Simulation summary

According to r²SCAN shifted to the HSE06 gap, TcOF2 in Pnna has a refractive index in the long-wavelength limit of 2.13, an electronic part of the relative permittivity (εel) of 4.54, a refractive index at 589 nm of 2.32, a birefringence in the long-wavelength limit of 0.584, a birefringence at 589 nm of 0.821 and a direct absorption onset at α = 1 μm⁻¹ of 2.72 eV. At the HSE level, Al2MnTe4 in I-4 shows a theoretical E_gap of 2.54 eV.